orthorhombic Ag$_5$PTe$_2$S$_4$ in Amm2, electron transport / r2SCAN + spin-orbit coupling (remark: The undoped crystal's own electrons and holes change the coefficient by 10 μV/K or more up to 10²⁰ per cm³ at 300 K, up to 10²⁰ at 600 K and up to 10²⁰ at 900 K, and the second set's often at heavier doping and lower temperature too. Those values hang on the overlap, and on giving electrons and holes the same relaxation time. r2SCAN can close a real gap. HSE06 gives these bands a gap of 0.16 eV) / thermopower S with 1e+18 carriers/cm³ at 600 K -92 μV K⁻¹ / thermopower S with 1e+19 carriers/cm³ at 600 K -95 μV K⁻¹ / thermopower S with 1e+20 carriers/cm³ at 600 K -105 μV K⁻¹ / thermopower S with 1e+21 carriers/cm³ at 600 K -5 μV K⁻¹
rhombohedral La$_4$Ir$_3$ in R$\bar{3}$m / r²SCAN / average QTAIM charge of La 1.35 e / average QTAIM charge of Ir -1.81 e
Al(110) on NaHoS$_2$(10$\bar{1}$4), lattice match 2 / r2SCAN+rVV10 / shortest film–substrate distance 2.33 Å / interface dipole 0.951 eV
triclinic bismuth tantalate / r²SCAN / strongest infrared line wavenumber 257 cm-1 / highest infrared intensity among the vibrational modes 860 km/mol / sum of IR intensities 9886 km/mol / highest polar longitudinal optical phonon frequency 896 cm-1
trigonal HgZnTe$_2$ in P3m1 / Stillinger-Weber (force field) / lowest zone-centre optic mode frequency (negative when imaginary) 28.98 cm-1
rhombohedral Ta$_3$V$_3$Ir$_2$ in R32 / r²SCAN / R(450 nm) 60 % / R(550 nm) 67 % / R(633 nm) 66 % / R(650 nm) 66 %
tetragonal GaCrSnO$_6$ in P4$_2$nm / r2SCAN+U / one-dimensional rms displacement of Ga atoms at 0 K 0.038 Å / one-dimensional rms displacement of Cr atoms at 0 K 0.037 Å / one-dimensional rms displacement of Sn atoms at 0 K 0.031 Å / one-dimensional rms displacement of O atoms at 0 K 0.053 Å
orthorhombic Ca$_2$YGa$_4$ in Immm / r²SCAN / per-atom electron population of the occupied Y(4d) states 1.9 / occupied Y 4d band center relative to the Fermi level -1.87 eV / per-atom electron population of the occupied Ga(4s) states 1.1 / occupied Ga 4s band center relative to the Fermi level -6.38 eV / per-atom electron population of the occupied Ga(4p) states 2.7 / occupied Ga 4p band center relative to the Fermi level -2.11 eV